Simulation summary

When tetragonal CuGe2MgSr in I-4m2 is calculated with r2SCAN (remark: metallic, and in good metals electrons carry most of the heat), the B/G ratio is 1.39, the compressional wave velocity is 4.89 km s⁻¹, the shear sound velocity is 2.97 km s⁻¹, the Debye sound velocity vD is 3.28 km s⁻¹, the TD is 356 K and the κph,min is 0.80 W m⁻¹ K⁻¹.

We ran LDA on orthorhombic PbSeSnTe in Amm2 (biaxial ε∥ = -1%, (010) plane) and found that its computed band-gap energy is 0.00 eV.

When hexagonal Fe6NbP4 in P-6m2 is calculated with r2SCAN, the bulk modulus is 163 GPa.

We ran r2SCAN+rVV10 on monoclinic AsBa6Br3Sb2 in C2/m and found that its ΔE_hull is 23 meV atom⁻¹, its atomization energy per atom is 4.03 eV atom⁻¹, its density is 4.73 g/cm^3 and its SOC-corrected formation energy is -1.822 eV atom⁻¹.

We ran r2SCAN+rVV10 on amorphous Hf64La36 oxide (remark: a learned potential made the glass) and found that its electronic dielectric constant εel is 4.23 and its static dielectric constant κ is 22.8.

We ran r2SCAN+U on CaNiO6Si2 clinopyroxene and found that its B/G ratio is 1.79, its compressional wave velocity is 7.56 km s⁻¹, its shear sound velocity is 4.28 km s⁻¹, its Debye sound velocity vD is 4.76 km s⁻¹, its TD is 638 K and its κph,min is 1.8 W m⁻¹ K⁻¹.

We ran r2SCAN+U shifted to the HSE06 gap on orthorhombic GaMnO5Y in Pbam and found that its direct absorption edge (α = 1 μm⁻¹) is 3.77 eV, its computed absorption edge offset above Eg is 0.39 eV, its direct absorption edge (α = 10 μm⁻¹) is 4.16 eV, its direct contribution to the absorption coefficient at 589 nm is 0.00 per μm and its photovoltaic efficiency limit of a 0.5 μm film from direct optical transitions is 0.3 %.

When mobile electrons in triclinic O16P3VZn6 in P1 is calculated with r2SCAN+SOC (remark: The electrons are so heavy that they may hop rather than move in bands, which the calculation assumes), the thermopower S with 1e+18 carriers/cm³ at 600 K is -762 μV/K, the thermopower S with 1e+19 carriers/cm³ at 600 K is -564 μV/K, the thermopower S with 1e+20 carriers/cm³ at 600 K is -365 μV/K and the thermopower S with 1e+21 carriers/cm³ at 600 K is -160 μV/K.

When Pnma Co2Si(101) on P63/m Si3N4(10-10) is calculated with r2SCAN+rVV10 (remark: this method failed a lab check: work of separation), the W_sep is 2.89 J m-2.

When orthorhombic MnNi5(010) surface in Cmmm (terminated by 2 Ni over MnNi) is calculated with r2SCAN, the surface energy is 2.54 J m-2.

We ran HSE06 on the (11-20) surface of Al4N2PAs in P3m1 (7.0 Å film) and found that its computed minimum direct band gap is 2.239 eV.

When trigonal AgCr2FeO8 in P-3m1 is calculated with r2SCAN+U, the ΔE_hull is 27 meV atom⁻¹ and the density is 4.01 g/cm^3.

We ran r2SCAN, Reuss's bound at 300 K on rhombohedral B2HfMgO6 in R-3 and found that its Reuss bulk modulus KR at room temperature (r2SCAN) is 139.5 GPa.

We ran G₀W₀@r2SCAN on rhombohedral AgCs2F12In3 in R-3m (atoms: as cut) and found that its computed Eg^G₀W₀ is 5.81 eV.

We ran r2SCAN+SOC on triclinic C9H9N3O4 in P-1 and found that its spin splitting ΔEVB is 0.00 meV, its VB spin-splitting coefficient α is 0.00 eV Å, its spin-orbit-induced spin splitting in the conduction band is 0.00 meV and its CB spin-splitting coefficient α is 0.00 eV Å.

We ran r2SCAN on Ni3Pt4Zn2 in C2/m and found that its formation energy per atom is -0.30 eV atom⁻¹.

When tetragonal MoRuTaV in P4mm is calculated with r2SCAN, the N_5d(EF) of Ta in states/(eV·Ta atom) is 0.21, the N_3d(EF) of V in states/(eV·V atom) is 0.44, the N_4d(EF) of Mo in states/(eV·Mo atom) is 0.21 and the N_4d(EF) of Ru in states/(eV·Ru atom) is 0.24.

When orthorhombic AlBa2LaS5 in Cmc21 is calculated with r2SCAN+rVV10, the magnitude of the Al quadrupole coupling constant is 7.53 MHz and the highest zero-field quadrupole resonance frequency of the Al nuclei is 2.21 MHz.

When tetragonal AlO6SbV(100) surface in P42nm (terminated by 3 O over AlVSb) is calculated with r2SCAN+U, the computed surface electronic gap is 0.75 eV.

We ran r2SCAN on orthorhombic BaO7SrTa2 in Immm (at a temperature of 600 K) and found that its wavenumber below which modes carry 50% of the heat in a polycrystal with 100 nm grains is 103 cm^-1 and its wavenumber below which modes carry 90% of the heat in a polycrystal with 100 nm grains is 360 cm^-1.

When potassium at an interstitial site in AlO glass (atomic ratio Al:O = 40:60) (⟨…⟩ over sites) is calculated with HSE06 (remark: this method failed its lab check; a learned potential made the glass; the carrier often lies away from the defect), the (+/0) defect level above the top of the valence band is 5.28 eV and the (+/0) defect level below the bottom of the conduction band is 0.18 eV.

When trigonal Ga2N4W in P3m1 is calculated with r2SCAN, the formation energy per atom is -0.45 eV atom⁻¹.

When orthorhombic Ca3P4 in Fdd2 is calculated with r2SCAN, the conduction-band density-of-states effective mass is 1.6 m_e, the Nc at room temperature is 5.3e+19 cm^-3, the energy distance from the lowest conduction band to the next is 0.00 eV, the effective mass of holes is 1.9 m_e, the valence band DOS mass is 4.0 m_e and the effective valence band density of states (300 K) is 2e+20 cm^-3.

We ran r2SCAN on orthorhombic Ba3Eu3NaO20Si6 in Ama2 and found that its conduction-band density-of-states effective mass is 11 m_e, its Nc at room temperature is 8.7e+20 cm^-3, its spacing of the two lowest conduction bands in the spin channel of the CBM is 0.00 eV, its spin splitting between the conduction band edges is 3.87 eV, its effective mass of holes is 24 m_e and its valence band DOS mass is 7.2 m_e.